compound; space group; system; functional; maximum first-shell bond length around hafnium [Å]; strain along the (100) plane normal [%]
orthorhombic HfZrTi2N4; Pmmm, No. 47; ε_biax = -2.4% in the (100) plane; DFT-PBEsol; 2.168; 1.558